Computed values

crystal	space group	case	theory	ratio of the best axis's peak power factor with holes at 600 K by AMSET to the worst axis's at that doping	peak figure of merit with holes at 600 K for an assumed lattice	holes' deformation potential [eV]	electronic permittivity, as AMSET was given it
SrZnOSe	P63mc	temperature: 600, carriers: holes, doping: 19	r2SCAN	4.9	0.15	2.6	4.8